[PET-OMat-S (machine-learned potential)] CrO4Pd [Cmmm, no. 65]: unit cell volume (Z = 2) = 125.0 Å³
[DFT-r2SCAN] Ag2BeGeSTe3 [P1, no. 1]: unit cell volume (8 atoms) = 209.9 Å³